Computed values

## Li2NiO3 in C2/m, temperature: 300
Boltzmann equation in PET-MAD, on a structure that the potential relaxed and DFT didn't results
mean LTC at 300 K (phonon Boltzmann equation, machine-learned force field): 11.55 W/mK
largest eigenvalue of the κ_l tensor at 300 K (MLIP + BTE): 14.67 W/mK
min. principal κ_L (300 K, BTE, MLIP): 6.76 W/mK
MLIP-based Boltzmann-transport lattice thermal conductivity anisotropy (highest/lowest direction) at 300 K: 2.17
mean phonon thermal conductivity κ_ph at 300 K for isotopically pure material (Boltzmann transport, machine-learned force field): 11.79 W/mK
phonon ⟨Γ/ω⟩ at 300 K (MLIP, BTE): 2.61 %

## D019 Mn3Ge
r²SCAN results
heat of formation: -0.12 eV/atom

## BiTiSbO6 in P312, trigonal
GW (G₀W₀@r²SCAN) results
calculated energy band gap: 3.55 eV

## RbAuPo in P63/mmc, hexagonal
HSE results
calculated energy band gap: 0.00 eV

## Ca23Hf4SnO32 in Amm2, (100) surface
r²SCAN results
surface energy γ: 0.76 J/m2

## WMoS4 in Amm2, Nb on W's site
HSE results
(0/1-) charge transition level above the VBM: 0.10 eV
(0/1-) charge transition level below the CBM: 1.43 eV

## CrNi9Si2 in P4/mmm, tetragonal
r²SCAN results
d_NN(Ni–Ni): 2.44 Å
Ni–Si nearest-neighbor distance: 2.45 Å
Cr–Ni nearest-neighbor distance: 2.47 Å

## TlMnInBr4 in P21/m, monoclinic
r²SCAN+U+rVV10 shifted to the HSE06 gap results
n(0): 2.10
high-frequency dielectric constant: 4.40
refractive index at 589 nm: 2.20
static electronic birefringence: 0.108
birefringence at a wavelength of 589 nm: 0.127
Abbe number: 15

## Ba2MgP2 in Cmc21, orthorhombic
r²SCAN+rVV10 results
hull distance: 0.0 meV/atom
atomization energy per atom: 3.88 eV/atom
theoretical density: 3.97 g cm⁻³

## Rb5InPb8 in R-3m
r²SCAN+SOC results
remark: The undoped crystal's own electrons and holes change the coefficient by 10 μV/K or more up to 10¹⁹ per cm³ at 600 K and up to 10²⁰ at 900 K, and the second set's often at heavier doping and lower temperature too. Those values hang on the gap, and on giving electrons and holes the same relaxation time. r2SCAN usually makes a gap too narrow. HSE06 gives these bands a gap of 0.50 eV
intrinsic a-axis thermopower at 300 K: -130 μV/K
Seebeck coefficient along c at zero doping and T = 300 K: -437 μV/K
Seebeck coefficient along c at zero doping and T = 600 K: -126 μV/K

## CdZnSe2 in Cm
r²SCAN and r²SCAN+rVV10 results
high-frequency dielectric constant: 6.50
lattice contribution to the static dielectric constant: 3.24
index of refraction: 2.55
birefringence: 0.018
reflectance in the transparent region below the gap: 0.191
high-frequency polarizability α_∞: 15.6 Å³ per formula unit

## SrZr2F10 in C2/c, monoclinic, mobile electrons
r²SCAN+SOC results
Seebeck coefficient (1e+18 cm⁻³ doping, 900 K): -776 μV/K
Seebeck coefficient (1e+19 cm⁻³ doping, 900 K): -577 μV/K
Seebeck coefficient (1e+20 cm⁻³ doping, 900 K): -379 μV/K
Seebeck coefficient (1e+21 cm⁻³ doping, 900 K): -181 μV/K

## V2Ir5Pd in Amm2, 193Ir Mössbauer spectrum
r²SCAN results
mean isomer shift δ with respect to metallic iridium: 0.69 mm/s

## RhTaO4 in P2/c, (001) surface, 10.2 Å film
r²SCAN+rVV10 results
surface ionization potential: 6.07 eV

## CsKPuBr6 in P-31c, trigonal
r²SCAN+rVV10 results
valence-band effective DOS at 300 K: 2.2e+20 cm^-3
VB1–VB2 splitting in the spin channel of the VBM: 0.00 eV
absolute energy difference between the majority- and minority-spin VBMs: 0.33 eV

## Sm2MnGa6 in Fm-3m
r²SCAN results
5d-projected electron count per Sm site in the occupied bands: 2.3
samarium 5d band centre (filled states only, Fermi level at zero): -2.61 eV
3d-projected electron count per Mn site in the occupied bands: 5.7
manganese 3d band centre (filled states only, Fermi level at zero): -2.60 eV
4s-projected electron count per Ga site in the occupied bands: 1.1
gallium 4s band centre (filled states only, Fermi level at zero): -6.41 eV

## CaAgP in P21/m, monoclinic
r²SCAN results
K/G: 1.63
v_l: 5.17 km/s
shear wave velocity: 3.00 km/s
Debye velocity: 3.33 km/s
Debye temperature: 366 K
minimal lattice thermal conductivity (k_min): 0.85 W/mK

## Mg4S2I3Br in Cm
PBEsol+D3 results
remark: doubtful
effective mass of electrons: 0.40 m_e

## BaAgZnF7 in P21/c, monoclinic
r²SCAN results
EFG tensor eigenvalue V_zz for Ag: -1.95 ×10²¹ V/m²
quadrupole asymmetry parameter for silver: 0.08
EFG tensor eigenvalue V_zz for Ba: -4.96 ×10²¹ V/m²
quadrupole asymmetry parameter for barium: 0.89
absolute value of eQV_zz/h at the barium nucleus: 28.3 MHz
frequency of the uppermost Ba NQR line: 15.9 MHz

## MnCo2Pb3 in Cmmm, orthorhombic
HSE results
remark: without LO-TO splitting
highest-frequency Γ mode without LO–TO splitting: 217 cm-1

## V4GaC2S in P-6m2, hexagonal
r²SCAN results
EFG tensor eigenvalue V_zz for S: 2.16 ×10²¹ V/m²
quadrupole asymmetry parameter for sulfur: 0.00
absolute value of eQV_zz/h at the sulfur nucleus: 3.63 MHz
frequency of the uppermost S NQR line: 1.81 MHz

## Ba3Sn4Bi in I4/mcm, tetragonal
r²SCAN results
avg. Bader charge (Ba): 1.24 e
avg. Bader charge (Sn): -0.58 e
avg. Bader charge (Bi): -1.40 e

## Zr2TiNi3PdAs4 in Pm, monoclinic
r²SCAN results
worst-axis resistivity scaling figure of merit ρ_0 × λ: 134 ×10⁻¹⁶ Ω m²

## VCr3 in Fm-3m, cubic
LDA (VWN) results
remark: doubtful: it includes the strain energy of another functional's geometry
enthalpy of mixing ΔH_mix with respect to pure Im-3m vanadium and Im-3m chromium: -71.89 meV/atom

## Zn3BeTe4 in P-43m, cubic, Li atom occupying a Be lattice site, in the growth environment that most promotes this defect
r²SCAN+rVV10 with HSE06 band edges results
E_f(q = 0, E_F = E_VBM): 0.83 eV
E_f(q = -1, E_F = E_VBM): 0.92 eV

## Li2MnP4O12 in Pnma
r²SCAN+U results
net spin moment: 0.00 μ_B/atom

## Sr3Ir in Cmcm, orthorhombic
r²SCAN+rVV10 results
ħω_p (intraband, unscreened): 2.59 eV
smallest principal Drude plasma energy ħω_p: 2.07 eV
lowest-energy plasmon: 6.29 eV
−ε_1/ε_2 at 633 nm: 0.14
fraction of incident sunlight absorbed by an opaque specimen: 50 %
light transmittance τ_v of a 10 nm layer: 38 %

## Hf3MoN4 in Pmm2, orthorhombic
PET-OMAD-S (machine-learned potential) results
B_0: 264 GPa

## CaAg3Ge in P4mm, tetragonal, constrained to the CaPd3Ge lattice
WC results
density of electronic states g(E) within roughly 0.2 eV on either side of the Fermi level: 0.451 states/eV per atom

## Y2AcS4 in Cmcm, orthorhombic
r²SCAN results
interband contribution to ε_2 at 3 eV: 0.37
interband contribution to ε_2 at 5 eV: 6.4

## KGeTaS5 in P-1, triclinic
r²SCAN results
3p-projected electron count per S site in the occupied bands: 4.6
occupied S 3p band centre relative to the VBM: -2.04 eV

## DyMoO4Cl in C2/m, monoclinic
r²SCAN results
EFG tensor eigenvalue V_zz for Mo: 7.87 ×10²¹ V/m²
quadrupole asymmetry parameter for molybdenum: 0.12
absolute value of eQV_zz/h at the molybdenum nucleus: 4.19 MHz
frequency of the uppermost Mo NQR line: 1.25 MHz
EFG tensor eigenvalue V_zz for Cl: 3.92 ×10²¹ V/m²
quadrupole asymmetry parameter for chlorine: 0.45